First-principles data

Crystal; Space group; Theory; Result
CaAuAg3; No. 107; DFT (r2SCAN); volume of the unit cell (Z = 2) 214.8 Å³
Tb8CoGa3; No. 186; DFT (r2SCAN); "volume of the unit cell (Z = 2) 601.4 Å³; volume per atom 25.06 Å³"
cubic perovskite CaVO3; -; r2SCAN+rVV10; "conventional cell volume 53.61 Å³; number of atoms in the cell 5"
V2GeN; No. 194; DFT (r2SCAN); "conventional cell volume 95.20 Å³; number of atoms in the cell 8"